r²SCAN gives orthorhombic Hf2ZrCu4Ge4 (Immm) a ρλ along the worst axis of 21.9 ×10⁻¹⁶ Ω m².

G0W0 from r2SCAN gives LiSiON (Pca21) a smallest direct bandgap in single-shot GW (G₀W₀) with spin–orbit effects of 8.33 eV and a calculated direct QP gap minus fundamental QP gap (G_0W_0, SOC included) of 0.00 eV.

r²SCAN gives BaGe4O9 (P321) a D_calc of 5.10 g/cm^3, a decomposition energy (negative if stable) of -35 meV atom⁻¹ and an E_coh per atom of 5.18 eV atom⁻¹. As measured, BaGe4O9 (hexagonal) has a density of 5.09 g/cm³.

r2SCAN+rVV10 predicts that amorphous Sb19Ge18Se45Te18 (remark: a learned potential made the glass) has a high-frequency dielectric constant of 10.2 and a total static dielectric constant of 21.5.

r²SCAN gives orthorhombic Lu3TaO7 (Cmcm) an electron effective mass of 2.70 m_0.

r2SCAN+U gives La2CuFeO6 (R-3) an energy above the convex hull of 0.0 meV atom⁻¹ and a D_calc of 6.94 g/cm^3.

r²SCAN predicts that AgAuAl2O4 (P-6m2) (at 600 K) has a wavenumber below which vibrational modes carry 50% of the heat current of 127 cm-1 and a wavenumber below which vibrational modes carry 90% of the heat current of 391 cm-1.

r2SCAN with HSE06 band edges predicts that the Os self-interstitial in hexagonal LiMg4Os2H13 (P6_3/mmc) (remark: further charges may be stable) has a number of unpaired electrons (q = +3) of 1, a number of unpaired electrons (q = +2) of 0.00, a number of unpaired electrons (q = 0) of 0.00 and a number of unpaired electrons (q = -2) of 0.00.